Ca [P4$_{1}$32, No. 213] by DFT (r2SCAN) => formation energy 0.04 eV/atom
KAuF4 [I4/mcm], no spin by DFT (r2SCAN) => formation energy -1.97 eV/atom
strontium cadmium phosphide SrCd$_{2}$P$_{2}$ [P$\bar{3}$m1, No. 164] by DFT (r2SCAN) => formation energy -0.75 eV/atom
TiSiC$_{2}$ [R3m, No. 160] by DFT-PBEsol => formation energy -0.09 eV/atom
tin fluoride SnF$_{4}$ [I4/mmm, No. 139] by r2SCAN+rVV10 => formation energy -2.67 eV/atom; vs observed: formation enthalpy -2.463 eV/atom (298.15 K)
copper iron gallium telluride Cu$_{2}$FeGaTe$_{4}$ [I$\bar{4}$, No. 82] by r2SCAN+rVV10 => formation energy -0.17 eV/atom
W$_{2}$MoTe$_{3}$SSe$_{2}$, 2D sheet by revTPSS => formation energy -0.40 eV/atom
Pd3AuSn2Sb6 [R-3] by DFT (r2SCAN) => formation energy -0.24 eV/atom
SnP$_{2}$F$_{2}$ [Pm, No. 6] by optB86b-vdW => formation energy -1.33 eV/atom
gadolinium scandium beryllium silicide GdScBe$_{2}$Si$_{2}$ [P$\bar{6}$m2, No. 187] by DFT (r2SCAN) => formation energy -0.64 eV/atom
barium hafnium molybdenum oxide Ba$_{2}$HfMoO$_{6}$ [P4/mmm, No. 123] by r2SCAN+U => formation energy -3.19 eV/atom
samarium niobium oxide Sm$_{3}$NbO$_{7}$ [Ama2, No. 40] by DFT (r2SCAN) => formation energy -3.58 eV/atom
Cu$_{3}$VTe$_{3}$Se [R3m, No. 160] by DFT (r2SCAN) => formation energy -0.37 eV/atom
AgBiCdSe3 [P3m1] by r2SCAN+rVV10 => formation energy -0.43 eV/atom
thallium copper manganese telluride TlCuMn$_{2}$Te$_{4}$ [Ima2, No. 46] by r2SCAN+rVV10 => formation energy -0.29 eV/atom
Ba$_{2}$OSe [P4/nmm, No. 129] by DFT (r2SCAN) => formation energy -2.55 eV/atom
magnesium tin bromide Mg$_{2}$SnBr$_{6}$ [C2/m, No. 12] by PBE+D3(BJ) => formation energy -1.47 eV/atom
KGe$_{2}$N$_{3}$ [Cmc2$_{1}$, No. 36] by hybrid DFT (HSE06) => formation energy -0.15 eV/atom
cobalt palladium nitride Co$_{5}$Pd$_{3}$N$_{2}$ [I4/mmm, No. 139] by PET-OMat-S (machine-learned potential) => formation energy 0.05 eV/atom
vacancy-ordered double perovskite Cs2PtCl6 [Fm-3m] by HSEsol => formation energy -1.43 eV/atom
lithium iron sulfide LiFeS$_{2}$ [P1, No. 1] by DFT (r2SCAN) => formation energy -0.92 eV/atom
NaAlGeO$_{4}$ [Pmc2$_{1}$, No. 26] by DFT (r2SCAN) => formation energy -2.41 eV/atom
zirconium iron phosphide Zr$_{2}$FeP$_{2}$ [P6$_{3}$/mmc, No. 194], spin-restricted by DFT (r2SCAN) => formation energy -1.10 eV/atom
gallium aluminum arsenide Ga$_{2}$AlAs$_{3}$ [C222$_{1}$, No. 20] by PBE+D3(BJ) => formation energy -0.35 eV/atom
RhSn intermetallic [P6/mmm, No. 191] by DFT (r2SCAN) => formation energy -0.47 eV/atom
Sb2(AsO4)(PO4) [P-1] by DFT (r2SCAN) => formation energy -1.70 eV/atom
Pt2PbSn [P-6m2] by DFT (r2SCAN) => formation energy -0.44 eV/atom
nickel palladium hydride NiPdH$_{2}$ [I4$_{1}$/amd, No. 141] by DFT (r2SCAN) => formation energy 0.01 eV/atom
cesium thallium scandium chloride Cs$_{2}$TlScCl$_{6}$ [Fm$\bar{3}$m, No. 225] by DFT (r2SCAN) => formation energy -2.19 eV/atom
double perovskite Ba$_{2}$YTaO$_{6}$ [Fm$\bar{3}$m, No. 225] by r2SCAN+rVV10 => formation energy -3.54 eV/atom
Cs4Pu3O12 [Immm] by DFT (r2SCAN) => formation energy -2.38 eV/atom
LuNiGa intermetallic [P$\bar{6}$2m, No. 189] by DFT (r2SCAN) => formation energy -0.65 eV/atom